DFT results

orthorhombic Co2PdZn8 (space group Immm, orthorhombic)
functional: r2SCAN
Co 3d partial density of states at the Fermi level per eV per Co atom: 0.90
Pd 4d partial density of states at the Fermi level per eV per Pd atom: 0.13
Zn 3d partial density of states at the Fermi level per eV per Zn atom: 0.008

tetragonal LaRhSb (space group I41md, tetragonal)
functional: r2SCAN+rVV10
La 5d partial density of states at the Fermi level per eV per La atom: 0.35
La 4f partial density of states at the Fermi level per eV per La atom: 0.079
Rh 4d partial density of states at the Fermi level per eV per Rh atom: 0.53
Sb 5s partial density of states at the Fermi level per eV per Sb atom: 0.020
Sb 5p partial density of states at the Fermi level per eV per Sb atom: 0.41

orthorhombic Y3Pd2Ge3 (space group Cmcm, orthorhombic)
functional: r2SCAN
Y 4d partial density of states at the Fermi level per eV per Y atom: 0.36
Pd 4d partial density of states at the Fermi level per eV per Pd atom: 0.15
Ge 4s partial density of states at the Fermi level per eV per Ge atom: 0.012
Ge 4p partial density of states at the Fermi level per eV per Ge atom: 0.21

PdPtZn2 (space group P4/mmm)
functional: r2SCAN
Pd 4d partial density of states at the Fermi level per eV per Pd atom: 0.11
Pt 5d partial density of states at the Fermi level per eV per Pt atom: 0.11
Zn 3d partial density of states at the Fermi level per eV per Zn atom: 0.007

monoclinic TaSbSe4 (space group C2/m, monoclinic)
functional: r2SCAN+rVV10
Ta 5d partial density of states at the Fermi level per eV per Ta atom: 0.60
Sb 5s partial density of states at the Fermi level per eV per Sb atom: 0.058
Sb 5p partial density of states at the Fermi level per eV per Sb atom: 0.021
Se 4p partial density of states at the Fermi level per eV per Se atom: 0.082

monoclinic La3Mg2In4 (space group C2/m, monoclinic)
functional: r2SCAN
La 5d partial density of states at the Fermi level per eV per La atom: 0.94
La 4f partial density of states at the Fermi level per eV per La atom: 0.070
In 5s partial density of states at the Fermi level per eV per In atom: 0.011
In 5p partial density of states at the Fermi level per eV per In atom: 0.37

Ti2Rh3Sn2 (space group R3m)
functional: r2SCAN
Ti 3d partial density of states at the Fermi level per eV per Ti atom: 1.10
Rh 4d partial density of states at the Fermi level per eV per Rh atom: 0.73
Sn 5s partial density of states at the Fermi level per eV per Sn atom: 0.019
Sn 5p partial density of states at the Fermi level per eV per Sn atom: 0.37

monoclinic Pd2OF3 (space group Pm, monoclinic)
functional: r2SCAN
Pd 4d partial density of states at the Fermi level per eV per Pd atom: 0.16
O 2p partial density of states at the Fermi level per eV per O atom: 0.17
F 2p partial density of states at the Fermi level per eV per F atom: 0.026

orthorhombic Fe2NiGe2 (space group Pmma, orthorhombic)
functional: r2SCAN
Fe 3d partial density of states at the Fermi level per eV per Fe atom: 0.93
Ni 3d partial density of states at the Fermi level per eV per Ni atom: 0.80
Ge 4s partial density of states at the Fermi level per eV per Ge atom: 0.040
Ge 4p partial density of states at the Fermi level per eV per Ge atom: 0.27

La4Ni3Sn8 (space group Pmm2)
functional: r2SCAN
La 5d partial density of states at the Fermi level per eV per La atom: 0.55
La 4f partial density of states at the Fermi level per eV per La atom: 0.085
Ni 3d partial density of states at the Fermi level per eV per Ni atom: 0.53
Sn 5s partial density of states at the Fermi level per eV per Sn atom: 0.036
Sn 5p partial density of states at the Fermi level per eV per Sn atom: 0.26

CoTa2Se5 (space group Cmcm)
functional: r2SCAN+rVV10
Co 3d partial density of states at the Fermi level per eV per Co atom: 0.77
Ta 5d partial density of states at the Fermi level per eV per Ta atom: 0.20
Se 4p partial density of states at the Fermi level per eV per Se atom: 0.13

V2CuSn (space group P4/mmm)
functional: r2SCAN
V 3d partial density of states at the Fermi level per eV per V atom: 0.56
Cu 3d partial density of states at the Fermi level per eV per Cu atom: 0.088
Sn 5s partial density of states at the Fermi level per eV per Sn atom: 0.023
Sn 5p partial density of states at the Fermi level per eV per Sn atom: 0.19

tetragonal TiRh4Ga3 (space group P4/mmm, tetragonal)
functional: r2SCAN
Ti 3d partial density of states at the Fermi level per eV per Ti atom: 0.56
Rh 4d partial density of states at the Fermi level per eV per Rh atom: 0.44
Ga 4s partial density of states at the Fermi level per eV per Ga atom: 0.037
Ga 4p partial density of states at the Fermi level per eV per Ga atom: 0.21

orthorhombic Ti2PtN (space group Cmcm, orthorhombic)
functional: r2SCAN
Ti 3d partial density of states at the Fermi level per eV per Ti atom: 0.67
Pt 5d partial density of states at the Fermi level per eV per Pt atom: 0.17
N 2p partial density of states at the Fermi level per eV per N atom: 0.043

Pr2Fe12P7 (space group P3)
functional: r2SCAN
Pr 5d partial density of states at the Fermi level per eV per Pr atom: 0.44
Fe 3d partial density of states at the Fermi level per eV per Fe atom: 0.90
P 3p partial density of states at the Fermi level per eV per P atom: 0.15

Sr3InP (space group C2/m)
functional: r2SCAN+rVV10
Sr 4d partial density of states at the Fermi level per eV per Sr atom: 0.26
In 5s partial density of states at the Fermi level per eV per In atom: 0.010
In 5p partial density of states at the Fermi level per eV per In atom: 0.68
P 3p partial density of states at the Fermi level per eV per P atom: 0.062

tetragonal Au2InGa3 (space group P-4m2, tetragonal)
functional: r2SCAN
Au 5d partial density of states at the Fermi level per eV per Au atom: 0.072
In 5s partial density of states at the Fermi level per eV per In atom: 0.067
In 5p partial density of states at the Fermi level per eV per In atom: 0.27
Ga 4s partial density of states at the Fermi level per eV per Ga atom: 0.081
Ga 4p partial density of states at the Fermi level per eV per Ga atom: 0.30

cubic BaYRh4 (space group F-43m, cubic)
functional: r2SCAN
Ba 5d partial density of states at the Fermi level per eV per Ba atom: 0.22
Y 4d partial density of states at the Fermi level per eV per Y atom: 0.22
Rh 4d partial density of states at the Fermi level per eV per Rh atom: 0.88

orthorhombic SrInSnBi (space group Pmmm, orthorhombic)
functional: r2SCAN+rVV10
Bi 6p partial density of states at the Fermi level per eV per Bi atom: 0.34

Ba4Au3Ge (space group Pmm2)
functional: r2SCAN
Ba 5d partial density of states at the Fermi level per eV per Ba atom: 0.69
Au 5d partial density of states at the Fermi level per eV per Au atom: 0.047
Ge 4s partial density of states at the Fermi level per eV per Ge atom: 0.022
Ge 4p partial density of states at the Fermi level per eV per Ge atom: 0.66

Ta2MoMn (space group Pmma)
functional: r2SCAN
Ta 5d partial density of states at the Fermi level per eV per Ta atom: 0.25
Mo 4d partial density of states at the Fermi level per eV per Mo atom: 0.81
Mn 3d partial density of states at the Fermi level per eV per Mn atom: 0.80

Hf4SnC2Bi (space group P-6m2)
functional: r2SCAN
Hf 5d partial density of states at the Fermi level per eV per Hf atom: 0.50
Sn 5s partial density of states at the Fermi level per eV per Sn atom: 0.036
Sn 5p partial density of states at the Fermi level per eV per Sn atom: 0.29
C 2p partial density of states at the Fermi level per eV per C atom: 0.066
Bi 6s partial density of states at the Fermi level per eV per Bi atom: 0.033
Bi 6p partial density of states at the Fermi level per eV per Bi atom: 0.42

tetragonal Sc5Ru4In (space group P4/mmm, tetragonal)
functional: r2SCAN
Sc 3d partial density of states at the Fermi level per eV per Sc atom: 0.44
Ru 4d partial density of states at the Fermi level per eV per Ru atom: 0.37
In 5s partial density of states at the Fermi level per eV per In atom: 0.028
In 5p partial density of states at the Fermi level per eV per In atom: 0.43

monoclinic Sc2RhGe (space group P21/m, monoclinic)
functional: r2SCAN
Sc 3d partial density of states at the Fermi level per eV per Sc atom: 0.41
Rh 4d partial density of states at the Fermi level per eV per Rh atom: 0.21
Ge 4s partial density of states at the Fermi level per eV per Ge atom: 0.017
Ge 4p partial density of states at the Fermi level per eV per Ge atom: 0.29